Computed values

* TaN (space group P6_3mc): DFT (PBEsol) conventional cell volume (Z = 2) 51.09 Å³
* FeAl (space group R-3m): MACE-MPA-0 (machine-learned potential) (remark: not the ground state) conventional cell volume (hexagonal axes, 6 atoms) 76.47 Å³
* NaSnVO5 (space group C2/c): DFT (r2SCAN) conventional cell volume (32 atoms) 422.1 Å³
* Sc3Si4Bi3 (space group P2_1/m): r²SCAN+rVV10 conventional cell volume (80 atoms) 1822 Å³
* La2YAg (space group I4/mmm): DFT (r2SCAN) conventional cell volume 493.0 Å³, number of atoms in the cell 16
* LiFeO2 (space group R-3m): PET-OMat-S (machine-learned potential) conventional cell volume (hexagonal axes, 12 atoms) 104.0 Å³, volume per atom 8.666 Å³
* Dy2Sm2Mn13C4 (space group Cmmm): DFT (PBE) conventional cell volume 605.2 Å³, number of formula units Z 2, volume per atom 14.41 Å³
* Mg3Ga (space group P-6m2): DFT (r2SCAN) conventional cell volume 83.51 Å³, number of atoms in the cell 4, volume per atom 20.88 Å³
* YSc2IrO8 (space group Cmmm): DFT (r2SCAN) conventional cell volume 300.2 Å³, number of formula units Z 2, volume per atom 12.51 Å³
* In2AlP2As (space group P3m1): GFN1-xTB (tight binding) conventional cell volume 148.8 Å³, number of formula units Z 1
* Cu2CaSnSe4 (space group I-42m): DFT (PBEsol) conventional cell volume (16 atoms) 404.7 Å³
* Cs2PdPt2Se4 (space group Fmmm): DFT (r2SCAN) conventional cell volume (36 atoms) 1076 Å³, volume per atom 29.88 Å³
* LiMn2AsO6 (space group P1): r²SCAN+U conventional cell volume (20 atoms) 200.0 Å³
* SrCaCd (space group P4/nmm): mBEEF conventional cell volume (Z = 2) 231.5 Å³, volume per atom 38.59 Å³
* MgFe4Al2Si (space group P4/mmm): DFT (r2SCAN) conventional cell volume (Z = 1) 103.0 Å³
* rock-salt NbC: DFT (PBE) conventional cell volume (Z = 4) 90.07 Å³